Computed values

Q: What does r2SCAN+U give for triclinic Sr<sub>3</sub>Co<sub>2</sub>AmO<sub>8</sub> (P1)?
A: The cell volume is 182.4 Å³ and the number of formula units Z is 1.

Q: What does DFT-r2SCAN give for tetragonal Tc<sub>4</sub>CoGe<sub>3</sub> (P4/mmm)?
A: The cell volume (8 atoms) is 108.0 Å³.

Q: What does DFT-r2SCAN give for orthorhombic TiV<sub>2</sub>C<sub>2</sub> (Immm)?
A: The cell volume is 110.5 Å³, the number of formula units Z is 2 and the volume per atom is 11.05 Å³.

Task: estimate the DFT-PBEsol result for AlSiP3 (Pnma).
Answer: cell volume (Z = 4) 349.5 Å³

Q: What does PET-MAD-S 1.6 (machine-learned potential) give for orthorhombic CaIrIn<sub>4</sub> (Pmma)?
A: The cell volume (Z = 2) is 277.9 Å³.

Task: estimate the PET-OMat-S (machine-learned potential) result for hexagonal PtGeSi (P-62m).
Answer: cell volume 152.6 Å³ and number of formula units Z 3

Q: What does r2SCAN+U give for TbNi(SO4)(OH)3 (Pnma)?
A: The cell volume is 521.6 Å³ and the number of formula units Z is 4.

Q: What does DFT-r2SCAN give for tetragonal LiPd<sub>4</sub>HgP (P4/mmm)?
A: The cell volume (7 atoms) is 108.5 Å³.